Q: What does PBEsol give for Ca<sub>3</sub>SeO<sub>6</sub> (R-3)?
A: The unit cell volume (hexagonal axes, 30 atoms) is 364.9 Å³ and the volume per atom is 12.16 Å³.

Task: estimate the PBEsol result for Cs<sub>2</sub>NaAlI<sub>6</sub> (P-3m1).
Answer: unit cell volume (Z = 1) 422.2 Å³

Task: estimate the r2SCAN+rVV10 result for Dy<sub>2</sub>Ni<sub>2</sub>In (P4/mbm).
Answer: unit cell volume (Z = 2) 192.5 Å³ and volume per atom 19.25 Å³

Task: estimate the LAK result for cubic SrTiO<sub>3</sub>.
Answer: unit cell volume (Z = 1) 61.28 Å³

Task: estimate the PBEsol result for CoTi<sub>2</sub>Cu<sub>2</sub> (P-3m1).
Answer: unit cell volume 65.65 Å³ and number of atoms in the cell 5

Q: What does PET-OMat-S+D3(BJ) (machine-learned potential) give for Ac<sub>2</sub>SeSH<sub>2</sub> (C2/m)?
A: The unit cell volume is 236.0 Å³ and the number of atoms in the cell is 12.

Task: estimate the MACE-MPA-0 (machine-learned potential) result for LaGaOSeS (P2<sub>1</sub>/m).
Answer: unit cell volume 394.3 Å³, number of formula units Z 4 and volume per atom 19.71 Å³

Q: What does PET-MAD-S 1.6 (machine-learned potential) give for GaAlN<sub>2</sub> (Cm)?
A: The unit cell volume is 261.5 Å³ and the number of formula units Z is 6.

Task: estimate the r²SCAN result for Cs<sub>2</sub>MgPbS<sub>4</sub> (I-42m).
Answer: unit cell volume 492.8 Å³ and number of formula units Z 2

Q: What does r²SCAN give for ZnHg<sub>3</sub>S<sub>4</sub> (P6<sub>3</sub>mc)?
A: The unit cell volume is 389.1 Å³, the number of formula units Z is 2 and the volume per atom is 24.32 Å³.

Task: estimate the PBEsol result for Zr<sub>3</sub>N<sub>4</sub> (Fd-3m).
Answer: unit cell volume (Z = 8) 749.0 Å³

Q: What does LDA give for ZnHg<sub>2</sub>SSe<sub>2</sub> (P3m1)?
A: The unit cell volume is 119.1 Å³ and the number of formula units Z is 1.

Task: estimate the PBE result for Cd<sub>2</sub>GeSiO<sub>6</sub> (R3).
Answer: unit cell volume (hexagonal axes) 339.7 Å³ and number of atoms in the cell 30

Task: estimate the r²SCAN result for SmScAl (I4/mmm).
Answer: unit cell volume (Z = 4) 316.8 Å³

Task: estimate the PBEsol result for Li<sub>4</sub>SiO<sub>4</sub> (Cmcm).
Answer: unit cell volume (Z = 4) 323.7 Å³

Task: estimate the vdW-DF-cx result for perovskite BaZrS<sub>3</sub> (Pnma).
Answer: unit cell volume 489.0 Å³ and number of formula units Z 4

Q: What does HISS give for CsAuF<sub>5</sub> (C2/m)?
A: The unit cell volume (14 atoms) is 271.4 Å³.

Q: What does PET-MAD-S 1.6 (machine-learned potential) give for LaPd<sub>6</sub>Te<sub>2</sub> (I4mm)?
A: The unit cell volume (Z = 2) is 368.9 Å³.

Task: estimate the r²SCAN result for Mn<sub>5</sub>Cl<sub>6</sub> (P-31m).
Answer: unit cell volume 375.6 Å³ and number of atoms in the cell 11

Q: What does MACE-MPA-0 (machine-learned potential) give for CuSnZn<sub>2</sub>O<sub>4</sub> (P2/m)?
A: The unit cell volume is 106.2 Å³ and the number of atoms in the cell is 8.

Q: What does r2SCAN+rVV10 give for Sr<sub>4</sub>PbTeSe<sub>4</sub> (I4/m)?
A: The unit cell volume is 628.1 Å³ and the number of formula units Z is 2.

Task: estimate the PBEsol result for LaNiSn (P6<sub>3</sub>/mmc).
Answer: unit cell volume 137.2 Å³, number of atoms in the cell 6 and volume per atom 22.87 Å³

Q: What does HISS give for ZrTi<sub>2</sub>N (C2/m)?
A: The unit cell volume (Z = 2) is 119.3 Å³ and the volume per atom is 14.92 Å³.

Q: What does r²SCAN give for MoB<sub>3</sub> (R-3m)?
A: The unit cell volume (hexagonal axes, Z = 6) is 219.4 Å³ and the volume per atom is 9.140 Å³.

Q: What does r²SCAN give for NaZr<sub>2</sub>Nb<sub>2</sub>Ge<sub>2</sub>O (P4/nmm)?
A: The unit cell volume (16 atoms) is 288.8 Å³ and the volume per atom is 18.05 Å³.

Q: What does r²SCAN give for Ba<sub>2</sub>OsH<sub>6</sub> (Fm-3m)?
A: The unit cell volume (Z = 4) is 522.7 Å³.

Q: What does r²SCAN give for Sr<sub>2</sub>TiPbO<sub>6</sub> (Amm2)?
A: The unit cell volume is 277.4 Å³ and the number of formula units Z is 2.

Task: estimate the r2SCAN+U result for Y<sub>16</sub>TaMo<sub>15</sub>O<sub>48</sub> (P-1).
Answer: unit cell volume 988.8 Å³ and number of formula units Z 1

Task: estimate the PET-OMAD-S (machine-learned potential) result for BeZn<sub>3</sub>S<sub>4</sub> (P-43m).
Answer: unit cell volume (Z = 1) 142.8 Å³

Task: estimate the PBE result for Mg4ZnO5 (Immm).
Answer: unit cell volume 198.2 Å³, number of formula units Z 2 and volume per atom 9.910 Å³

Task: estimate the HSE06 result for Mg<sub>3</sub>La (Pm-3m).
Answer: unit cell volume (4 atoms) 113.3 Å³ and volume per atom 28.33 Å³

Task: estimate the OFR2 result for stephanite (Ag<sub>5</sub>SbS<sub>4</sub>).
Answer: unit cell volume (40 atoms) 821.6 Å³ and volume per atom 20.54 Å³